DFT results

r²SCAN+D3(BJ) predicts that MgSe (magnesium selenide) (space group P4₂/mnm, no. 136) (remark: doubtful: the cell's symmetry or starting geometry may have kept it from a lower structure) has a static dielectric constant ε0 of 6.4.
r²SCAN shifted to the HSE06 gap gives AgCuF₆In (space group C2/c, no. 15) a principal refractive index at 589 nm (43° from a) of 1.52, a refractive index along the b axis at 589 nm of 1.61 and a refractive index at 589 nm at 44° to the c axis of 1.62.
DFT-HSE06 gives Ga at the Ge position (Ga_Ge) in Ca₃Ge₄ (space group P6₃/m, no. 176) (6h position, fractional coordinates 0.37, 0.06, 0.25) a (0/−) level relative to the valence band maximum of 0.35 eV and a (0/−) level's depth below the conduction band minimum of 0.35 eV.
r²SCAN+U predicts that CaCo₂F₈Zn (space group Cmmm, no. 65) has a magnetization M of 0.00 μ_B/atom.